| Formula | Space group | System | Functional | Result |
|---|---|---|---|---|
| LaBiCu2O2Se2 | P4mm | Zr(La) center | DD-RSH-CAM | (+1/0) defect level above the top of the valence band 1.30 eV; (+1/0) defect level below the bottom of the conduction band 0.00 eV |
| ilmenite-type CaSnO3 | - | neutral V(Ca) center, calcium chemical potential at its upper limit | r2SCAN | variation of the total magnetic moment 0.0 μB |